Calculations on Na3Ba7Rh2 (space group Cmmm) with r²SCAN yield a mean Bader basin volume (Na) of 56.7 Å³, a mean Bader basin volume (Ba) of 46.1 Å³ and a mean Bader basin volume (Rh) of 45.0 Å³. With r²SCAN, we obtain for Rh6In2N (space group Fm-3m) a mean Bader basin volume (Rh) of 15.4 Å³, a mean Bader basin volume (In) of 14.1 Å³ and a mean Bader basin volume (N) of 7.0 Å³. Calculations on BaPuCl6 (space group #148) with r2SCAN+U yield a mean Bader basin volume (Ba) of 28.7 Å³, a mean Bader basin volume (Pu) of 18.0 Å³ and a mean Bader basin volume (Cl) of 35.6 Å³. Calculations on RaCeCuS3 (space group #63) with r2SCAN+rVV10 yield a mean Bader basin volume (Ra) of 30.0 Å³, a mean Bader basin volume (Ce) of 19.6 Å³, a mean Bader basin volume (Cu) of 14.0 Å³ and a mean Bader basin volume (S) of 29.1 Å³. With r²SCAN, we obtain for CaLaZn4 (space group #71) a mean Bader basin volume (Ca) of 14.8 Å³, a mean Bader basin volume (La) of 23.9 Å³ and a mean Bader basin volume (Zn) of 23.8 Å³. Calculations on Sc3Cu2Ga (space group P4/mmm) with r²SCAN yield a mean Bader basin volume (Sc) of 11.7 Å³, a mean Bader basin volume (Cu) of 22.5 Å³ and a mean Bader basin volume (Ga) of 25.0 Å³. With r²SCAN, we obtain for Pt2As (space group #12) a mean Bader basin volume (Pt) of 18.5 Å³ and a mean Bader basin volume (As) of 14.7 Å³. With r²SCAN, we obtain for TiCr2Mn (space group #216) a mean Bader basin volume (Ti) of 10.2 Å³, a mean Bader basin volume (Cr) of 13.7 Å³ and a mean Bader basin volume (Mn) of 15.5 Å³. With r2SCAN+rVV10, we obtain for FrAuUSe3 (space group #63) a mean Bader basin volume (Fr) of 40.5 Å³, a mean Bader basin volume (Au) of 23.8 Å³, a mean Bader basin volume (U) of 20.5 Å³ and a mean Bader basin volume (Se) of 32.5 Å³. With r²SCAN, we obtain for Sr8MgCu2 (space group #12) a mean Bader basin volume (Sr) of 32.3 Å³, a mean Bader basin volume (Mg) of 79.5 Å³ and a mean Bader basin volume (Cu) of 58.2 Å³. With r²SCAN, we obtain for Ca2MgCu2 (space group #15) a mean Bader basin volume (Ca) of 16.1 Å³, a mean Bader basin volume (Mg) of 16.1 Å³ and a mean Bader basin volume (Cu) of 33.6 Å³. Calculations on In2Ti3S8 (space group C2/m) with r²SCAN yield a mean Bader basin volume (In) of 18.9 Å³, a mean Bader basin volume (Ti) of 9.5 Å³ and a mean Bader basin volume (S) of 26.4 Å³. With r²SCAN, we obtain for UPu2S6 (space group #71) a mean Bader basin volume (U) of 18.7 Å³, a mean Bader basin volume (Pu) of 18.6 Å³ and a mean Bader basin volume (S) of 24.7 Å³. Calculations on LaRuAl3 (space group #194) with r²SCAN yield a mean Bader basin volume (La) of 23.8 Å³, a mean Bader basin volume (Ru) of 35.6 Å³ and a mean Bader basin volume (Al) of 14.2 Å³. Calculations on Ca2RhPt3Si4 (space group #115) with r²SCAN yield a mean Bader basin volume (Ca) of 12.6 Å³, a mean Bader basin volume (Rh) of 19.5 Å³, a mean Bader basin volume (Pt) of 25.2 Å³ and a mean Bader basin volume (Si) of 12.5 Å³. With r2SCAN+rVV10, we obtain for C13H15ClN2O4 (space group P-1) a mean Bader basin volume (C) of 8.8 Å³, a mean Bader basin volume (H) of 6.1 Å³, a mean Bader basin volume (O) of 15.1 Å³, a mean Bader basin volume (N) of 11.9 Å³ and a mean Bader basin volume (Cl) of 29.5 Å³. With r²SCAN, we obtain for NbWZn4 (space group #216) a mean Bader basin volume (Nb) of 15.1 Å³, a mean Bader basin volume (W) of 19.3 Å³ and a mean Bader basin volume (Zn) of 12.6 Å³. With r²SCAN, we obtain for Zr3GaN (space group #63) a mean Bader basin volume (Zr) of 16.1 Å³, a mean Bader basin volume (Ga) of 24.8 Å³ and a mean Bader basin volume (N) of 12.6 Å³. With r2SCAN+rVV10, we obtain for RbTl2NbBr8 (space group P2/m) a mean Bader basin volume (Rb) of 30.0 Å³, a mean Bader basin volume (Tl) of 31.8 Å³, a mean Bader basin volume (Nb) of 12.3 Å³ and a mean Bader basin volume (Br) of 38.1 Å³. Calculations on half-Heusler NbIrSn with r²SCAN yield a mean Bader basin volume (Nb) of 15.1 Å³, a mean Bader basin volume (Ir) of 24.6 Å³ and a mean Bader basin volume (Sn) of 20.0 Å³. With r²SCAN, we obtain for NaLaP2O7 (space group #62) a mean Bader basin volume (Na) of 8.7 Å³, a mean Bader basin volume (La) of 18.2 Å³, a mean Bader basin volume (P) of 2.8 Å³ and a mean Bader basin volume (O) of 16.1 Å³. With r²SCAN, we obtain for BaRh2Sn (space group #194) a mean Bader basin volume (Ba) of 29.0 Å³, a mean Bader basin volume (Rh) of 23.4 Å³ and a mean Bader basin volume (Sn) of 25.4 Å³. Calculations on C9H14N2O2S (space group #2) with r2SCAN+rVV10 yield a mean Bader basin volume (C) of 8.2 Å³, a mean Bader basin volume (H) of 5.8 Å³, a mean Bader basin volume (O) of 14.7 Å³, a mean Bader basin volume (N) of 12.9 Å³ and a mean Bader basin volume (S) of 33.1 Å³. With r²SCAN, we obtain for Cu3InS4 (space group #121) a mean Bader basin volume (Cu) of 13.2 Å³, a mean Bader basin volume (In) of 18.2 Å³ and a mean Bader basin volume (S) of 23.8 Å³.